Computed values

monoclinic AuBiO2 (P2_1/m, no. 11) by DFT-r2SCAN -> cell volume V 140.2 Å³, number of formula units Z 2
MgSc2AlO5F (R3m) by HSE06+D3 -> volume of the conventional unit cell (hexagonal axes, Z = 3) 317.4 Å³
trigonal Sr2Ca4La (P3m1, no. 156) by DFT-r2SCAN -> volume of the unit cell (7 atoms) 323.0 Å³
wurtzite zinc monoselenide by DFT-r2SCAN -> unit cell volume (4 atoms) 91.03 Å³
chalcopyrite AgGaSe2 (I-42d) by MS1 -> conventional cell volume (16 atoms) 400.7 Å³
PdAlO2 (R-3m) by DFT-r2SCAN -> cell volume (hexagonal axes, Z = 3) 124.3 Å³
orthorhombic MgLuCu2 (Amm2, no. 38) by DFT-r2SCAN -> conventional cell volume 146.1 Å³, number of atoms in the cell 8, volume per atom 18.26 Å³
IrRh2Al3 (P4/mmm) by PET-OMAD-S (machine-learned potential) -> cell volume (6 atoms) 79.10 Å³, volume per atom 13.18 Å³
Ti2V2Au (I4/mmm) by MACE-MPA-0 (machine-learned potential) -> cell volume (Z = 2) 155.0 Å³, volume per atom 15.50 Å³
TiMoCo5Pt (Pmm2) by DFT-PBEsol -> unit cell volume (Z = 1) 93.62 Å³
LaInO3 (P63/mmc) by r²SCAN+rVV10 -> volume of the conventional unit cell (10 atoms) 155.6 Å³
monoclinic Y2In2AlN5 (C2/m, no. 12) by DFT-PBEsol -> unit cell volume (20 atoms) 248.0 Å³, volume per atom 12.40 Å³
cubic RbMgVO4 (F-43m, no. 216) by DFT-r2SCAN -> unit cell volume 577.1 Å³, number of atoms in the cell 28
orthorhombic RuP (ruthenium monophosphide) (Cmcm, no. 63) by DFT-PBEsol -> unit cell volume 118.7 Å³, number of atoms in the cell 8
monoclinic Rb2Cd8As5P (Pm, no. 6) by DFT-PBE -> cell volume 445.9 Å³, number of formula units Z 1
orthorhombic Li (elemental lithium) (Cmcm, no. 63) by WC -> cell volume V 81.19 Å³, number of atoms in the cell 4
rock-salt cerium monoarsenide by DFT-PBE -> unit-cell volume 214.6 Å³, number of atoms in the cell 8, volume per atom 26.83 Å³
HfZrGe2O8 (Cm) by r²SCAN+SOC -> cell volume 293.2 Å³, number of formula units Z 2
hexagonal NaZnN (P6_3/mmc, no. 194) by rev-vdW-DF2 -> unit cell volume 82.86 Å³, number of atoms in the cell 6
tetragonal YCuNiB2C (I-4m2, no. 119) by DFT-PBEsol -> cell volume 130.5 Å³, number of atoms in the cell 12
hexagonal Zr6Ni2LiCu3Al6 (P-6, no. 174) by DFT-r2SCAN -> unit cell volume 295.7 Å³, number of formula units Z 1, volume per atom 16.43 Å³
tetragonal KScF4 (potassium scandium tetrafluoride) (I-4m2, no. 119) by SCAN -> unit-cell volume (12 atoms) 190.9 Å³
orthorhombic Rb2LiMnCl5 (Cmc2_1, no. 36) by r²SCAN+U+rVV10 -> volume of the conventional unit cell (Z = 4) 957.6 Å³
tetragonal Cs2SnCl4I2 (I4/mmm, no. 139) by DFT (LDA) -> unit cell volume 572.6 Å³, number of formula units Z 2, volume per atom 31.81 Å³